tetragonal TiNb2Fe2Pd (space group I4mm) by MACE-MPA-0 (machine-learned potential) => bulk modulus 168 GPa
Ba4BiInO8 (space group Cmmm) by HSE06 => theoretical band gap 2.65 eV
monoclinic Ba6Ca7H26 (space group C2/m) by the RPA on formation and cohesion (on r²SCAN's orbitals) => cohesive energy by the RPA 2.65 eV per atom, formation energy by the RPA -0.54 eV per atom
tetragonal CuIn3P2Te2 (space group P-4m2), Cu vacancy, under the most favorable growth conditions for the defect by r²SCAN+rVV10 with HSE06 band edges => formation energy with Fermi level at valence band top (charge 0) 0.65 eV, formation energy with Fermi level at valence band top (charge -1) 0.69 eV
orthorhombic CaAl2S4 (space group Fddd) by r2SCAN => electron Frohlich coupling 1.91, electron polaron binding 77 meV, electron polaron mass 1.1 m_e, hole Frohlich coupling 2.23, hole polaron binding 91 meV, hole polaron mass 1.6 m_e
rhombohedral Ga2NP (space group R3m), under biaxial strain of +1.5% in the (0001) plane by r2SCAN => lattice constant a 3.577 Å, lattice constant c 34.53 Å, density 4.802 g/cm³, mean distance to the nearest neighbour 2.089 Å, shortest distance from P to its first shell of neighbours 2.262 Å, longest distance from P to its first shell of neighbours 2.343 Å
Y3Cu2Ag3 (space group P-62m) by r2SCAN => shear modulus 25.7 GPa, Young's modulus 69.3 GPa, Poisson ratio 0.35, density 7.07 g/cm³, hydrostatic bulk modulus 74.9 GPa, universal anisotropy index 0.09
tetragonal Ba4Bi2O (space group I4mm) by r²SCAN + SOC (remark: The undoped crystal's own electrons and holes change the coefficient by 10 μV/K or more up to 10¹⁸ per cm³ at 600 K and up to 10¹⁹ at 900 K, and the second set's often at heavier doping and lower temperature too. Those values hang on the gap, and on giving electrons and holes the same relaxation time. r2SCAN usually makes a gap too narrow. HSE06 gives these bands a gap of 0.49 eV) => undoped conductivity over relaxation time (300 K) 0.00078 ×10¹⁸ per Ω m s, undoped conductivity over relaxation time (600 K) 0.073 ×10¹⁸ per Ω m s, undoped conductivity over relaxation time (900 K) 0.42 ×10¹⁸ per Ω m s
fluorite-type PtSn2 (space group Fm-3m), (110) surface by r2SCAN => work function 4.52 eV
triclinic KPH (space group P1) by r2SCAN (remark: doubtful: this method may have relaxed the cell to another structure than the given one) => hole mass (harmonic mean over directions) 2.034 m_e
(0001)-oriented rhombohedral NiGeO3 surface (space group R-3), 9.1-Å-thick slab by rigid-ion Morse (force field) => surface energy 1.24 J/m2
orthorhombic SnTe (space group Pnma) by HSE06 => theoretical band gap 0.50 eV; vs measured: SnTe (Fm-3m): band gap = 0.3 eV (0 K)